Computed values

compound	symmetry	case	functional	fundamental gap from one-shot GW on top of r2SCAN with SOC included [eV]	energy separation between spin-up and spin-down conduction band minima from single-shot GW on r2SCAN with SOC [eV]	energy of the lowest unoccupied d level above the conduction band minimum (G0W0 on r2SCAN, with SOC) [eV]
NaYMnWO6	P21	start: r²SCAN	spin-polarised G₀W₀@r2SCAN (with r2SCAN+U's spin-orbit coupling added)	3.14	0.00	0.00